{"formula": "PtAu", "sg": "#123", "xc": "PET-OMat-S (machine-learned potential)", "unit cell volume (Z = 3) [Å³]": 100.2}
{"formula": "Pt5Cu7", "sg": "#12", "xc": "MEAM (force field)", "volume of the unit cell (24 atoms) [Å³]": 319.7}
{"formula": "ZnFeSn2O6", "sg": "#1", "xc": "r2SCAN+U", "cell volume V [Å³]": 115.9, "number of formula units Z": 1, "volume per atom [Å³]": 11.59}
{"formula": "MnCr4Ir4", "sg": "#44", "xc": "MACE-MPA-0 (machine-learned potential)", "remark": "not the ground state", "unit cell volume [Å³]": 238.1, "number of atoms in the cell": 18, "volume per atom [Å³]": 13.23}
{"formula": "Na2CoSn5", "sg": "C2", "xc": "PBEsol", "cell volume V (32 atoms) [Å³]": 800.3}
{"formula": "BiSbO2Se", "sg": "#65", "xc": "MS1", "volume of the unit cell (Z = 4) [Å³]": 357.2}
{"formula": "Sr4Zn", "sg": "#63", "xc": "r2SCAN", "unit-cell volume [Å³]": 942.4, "number of formula units Z": 4, "volume per atom [Å³]": 47.12}
{"formula": "Ag2SnSeTe2", "sg": "#36", "xc": "PBEsol", "volume of the conventional unit cell [Å³]": 731.7, "number of atoms in the cell": 24, "volume per atom [Å³]": 30.49}
{"formula": "CdHgTe2", "sg": "#160", "xc": "RPBE", "cell volume V (hexagonal axes) [Å³]": 459.3, "number of formula units Z": 3}
{"formula": "GeSi3O8", "sg": "#5", "xc": "optB88-vdW", "volume of the conventional unit cell [Å³]": 333.6, "number of atoms in the cell": 24}
{"formula": "HfSi6C7", "sg": "#44", "xc": "r2SCAN", "cell volume [Å³]": 308.8, "number of formula units Z": 2}
{"formula": "BiO(PO4)", "sg": "C2/c", "xc": "r2SCAN", "cell volume V (Z = 4) [Å³]": 384.2, "volume per atom [Å³]": 13.72}